Calculated properties

K₃AgMnCl₆ (No. 167) / r2SCAN+U+rVV10 / volume 25.5 Å³/atom
Fe2P-type Pd₂Ge / r2SCAN+rVV10 / volume 14.9 Å³/atom
ScAlGe (No. 11) / r2SCAN+SOC / volume 17.9 Å³/atom
LaMgAg₂In₂ (No. 164) / r²SCAN / volume 23.9 Å³/atom